Computed values

r2SCAN+rVV10 gives Ba3SeS2 in P-3m1 (at 600 K) a median mean free path of heat-carrying phonons of 18 nm, a median speed of heat-carrying phonons of 1.9 km/s and a median lifetime of heat-carrying phonons of 8.1 ps.